DFT results

GaAlP2 (P-4m2) by PBEsol on HSE06 bands+SOC (remark: doubtful) → hole mobility along the c axis at 300 K 128.9 cm² V⁻¹ s⁻¹